- alpha-strontium pyrovanadate: r2SCAN mean onsite force constant of the strontium atoms 95 N/m, mean onsite force constant of the vanadium atoms 818 N/m, mean onsite force constant of the oxygen atoms 245 N/m
- Hf2Ru3Sb2 (R3m): r2SCAN mean onsite force constant of the hafnium atoms 204 N/m, mean onsite force constant of the ruthenium atoms 209 N/m, mean onsite force constant of the antimony atoms 192 N/m